Computed values

Q: What does HSE03 give for W2CSi (Imm2)?
A: The unit cell volume (8 atoms) is 101.1 Å³.

Task: estimate the DFT-LDA result for Sn2Si3C5 (R3m).
Answer: conventional cell volume (hexagonal axes) 388.4 Å³ and number of atoms in the cell 30